{"formula": "Cs2S2O8", "sg": "P21/c", "xc": "r²SCAN", "shear modulus μ [GPa]": 8.1, "E-modulus [GPa]": 21.0, "Poisson ratio": 0.30, "D_calc [g/cm³]": 3.45, "bulk modulus of elasticity [GPa]": 16.0, "universal anisotropy index (5G_V/GR + KV/KR − 6)": 1.3, "measured": "density = 3.47 g/cm³ (monoclinic)"}
{"formula": "Fr2S2", "sg": "Immm", "xc": "r2SCAN+rVV10", "energy spacing of the two uppermost valence bands [eV]": 0.47}
{"formula": "Sc2Ta4Al3C3", "sg": "C2/c, no. 15", "xc": "r²SCAN", "resistivity–mean free path product along the worst axis [×10⁻¹⁶ Ω m²]": 27.2}
{"formula": "Sn3SiO4(PO4)2", "sg": "P212121, no. 19", "xc": "r²SCAN", "net magnetic moment μ [μ_B/atom]": 0.00}
{"formula": "W3GeSi5(110) slab", "sg": "I4mm, no. 107", "case": "9.1 Å film", "xc": "r2SCAN+SOC", "density of states N(E) averaged over approximately EF ± 0.2 eV [states/eV per atom]": 0.438}
{"formula": "Y2Si3", "sg": "Imm2, no. 44", "xc": "r²SCAN", "free-carrier plasma frequency [eV]": 2.48, "square root of the mean-square Fermi velocity [×10⁵ m/s]": 4.47, "resistivity–mean free path product (ρλ) [×10⁻¹⁶ Ω m²]": 38.1, "lowest free-carrier plasma energy [eV]": 1.88, "largest principal plasma frequency [eV]": 2.91, "resistivity scaling figure of merit ρλ for the best axis [×10⁻¹⁶ Ω m²]": 28.3}
{"formula": "ZrO2", "sg": "Pnma, no. 62", "xc": "r²SCAN", "convex hull distance ΔE_hull [meV/atom]": 21, "cohesive energy per atom [eV atom⁻¹]": 7.51, "D_calc [g/cm³]": 5.77, "measured": "ZrO2 (phase not stated): cohesive energy = 7.573 eV per atom (heats of formation), density = 5850 kg/m³"}
{"formula": "NbFeCoGa", "sg": "F-43m, no. 216", "case": "double counting: fixed, bands: r2scan, kelvin: 600", "xc": "r2SCAN+DMFT at 600 K with a fixed double counting", "relative DMFT spectral weight of the magnetic ions at the poorer gap edge (taken as 0 for no gap or a gap set by a wide band) [%]": 0.00}
{"formula": "YCuSnSe2S", "sg": "Cmcm, no. 63", "xc": "r²SCAN", "conduction-band effective mass [mₑ]": 0.64}
{"formula": "Sr2Fe2O5", "sg": "Pbcm, no. 57", "xc": "SOGGA11", "density of states N(E) averaged over approximately EF ± 0.4 eV [states/eV per atom]": 0.491, "electron spin polarization in an energy window around EF [%]": -34.13, "maximum local spin moment [Bohr magnetons]": 3.733, "measured": "Sr2Fe2O5 (Pnma): ordered moment = 4.5 μB (for Fe, 77 K)"}
{"formula": "ZrTiIr", "sg": "Imma, no. 74", "case": "+1% biaxial strain in the (001) plane", "xc": "PET-MAD-S 1.6 (machine-learned potential)", "strain-induced change in total energy [meV/atom]": 1.996, "⟨σ∥⟩ (tension positive) [GPa]": 1.812}
{"formula": "Rb2Tl3InCl6", "sg": "C2/m, no. 12", "xc": "r2SCAN+rVV10", "Rb-site Vzz [×10²¹ V/m²]": -0.34, "ηQ(Rb)": 0.33, "Rb quadrupolar coupling magnitude [MHz]": 1.11, "highest NQR transition frequency for Rb [MHz]": 0.566, "In-site Vzz [×10²¹ V/m²]": -0.80, "ηQ(In)": 0.21}